DFT results

tsumoite (bismuth monotelluride) | r2SCAN+rVV10 | volume of the unit cell 419.2 Å³ | number of formula units Z 6